DFT results

Pt5Au (space group P2/m); EAM (force field); volume of the conventional unit cell: 92.16 Å³; number of formula units Z: 1; volume per atom: 15.36 Å³